A random alloy of Zr$_{0.25}$Hf$_{0.75}$O$_{2}$ (P2$_{1}$/c) was studied in DFT-r2SCAN, where its mean nearest-neighbour Zr–O distance equals 2.16 Å and its mean nearest-neighbour Hf–O distance equals 2.15 Å.

A random alloy of In$_{3}$TeSe$_{3}$ (R$\bar{3}$m) was studied in r2SCAN+rVV10, where its mean nearest-neighbour In–Te distance equals 2.97 Å and its mean nearest-neighbour In–Se distance equals 2.86 Å.

A random alloy of Ni$_{0.875}$Mg$_{0.125}$MoO$_{4}$ (P2/c) was studied in r2SCAN+U, where its mean nearest-neighbour Ni–O distance equals 2.06 Å and its mean nearest-neighbour Mg–O distance equals 2.08 Å.

A random alloy of Ta$_{0.25}$Zr$_{0.75}$Ir$_{3}$ (Pm$\bar{3}$m) was studied in DFT-r2SCAN, where its mean nearest-neighbour Ta–Ir distance equals 2.76 Å and its mean nearest-neighbour Zr–Ir distance equals 2.80 Å.